DFT results

r2SCAN predicts that amorphous Ni–Zr (67 at.% Ni and 33 at.% Zr) (remark: a learned potential made the glass; some cells are partly ordered; this method failed its lab check) has a κ_total(100 K) of 2.08 W/mK, a κ_total(150 K) of 2.91 W/mK, a κ_total(200 K) of 3.69 W/mK, a κ_total(250 K) of 4.43 W/mK, a κ_total(400 K) of 6.63 W/mK and a κ_total(500 K) of 8.09 W/mK.
r2SCAN gives amorphous W72Y15N13 (remark: a learned potential made the glass; the alloy has partly unmixed; this method failed its lab check) a κ_total(100 K) of 1.64 W/mK, a κ_total(150 K) of 2.31 W/mK, a κ_total(200 K) of 2.97 W/mK, a κ_total(250 K) of 3.61 W/mK, a κ_total(400 K) of 5.58 W/mK and a κ_total(500 K) of 6.92 W/mK.
r2SCAN gives amorphous Zr77Ni9P8Ta6 (remark: a learned potential made the glass; this method failed its lab check) a κ_total(600 K) of 9.88 W/mK.